r²SCAN+SOC gives Au₂Cu₂SnSb [No. 160] a conventional cell volume (hexagonal axes, 18 atoms) of 359.7 Å³.
MACE-MPA-0 (machine-learned potential) gives InGa3AsBi3 [Amm2] a conventional cell volume of 511.0 Å³ and a number of formula units Z of 2.
r²SCAN predicts that LaNiRhSbP [P4/nmm] has a conventional cell volume of 188.2 Å³, a number of atoms in the cell of 10 and a volume per atom of 18.82 Å³.
LDA gives NbMoSe3Te [P3m1] a conventional cell volume (Z = 1) of 128.2 Å³.
PET-OMat-S (machine-learned potential) predicts that AgSc₂BiSe₂ [No. 119] has a conventional cell volume of 374.1 Å³ and a number of atoms in the cell of 12.
r²SCAN+rVV10 predicts that Ba2SnSbTe5 [Cmc21] has a conventional cell volume (36 atoms) of 1323 Å³.
r²SCAN+rVV10 predicts that RbGa₃Te₄ [No. 55] has a conventional cell volume (32 atoms) of 1056 Å³ and a volume per atom of 33.00 Å³.
PET-OMat-S (machine-learned potential) predicts that Mg4SSe2Te [C222] has a conventional cell volume of 1325 Å³ and a number of atoms in the cell of 48.
PBE predicts that TiSnS₄ [No. 74] has a conventional cell volume of 539.0 Å³, a number of atoms in the cell of 24 and a volume per atom of 22.46 Å³.
LDA predicts that Ag₃PS₄ [No. 215] has a conventional cell volume of 161.8 Å³ and a number of atoms in the cell of 8.
PBE+U gives CsCr3TaO9 [Pmn21] a conventional cell volume of 369.0 Å³ and a number of atoms in the cell of 28.
MS2 predicts that rocksalt SnSe [No. 225] has a conventional cell volume (Z = 4) of 211.9 Å³.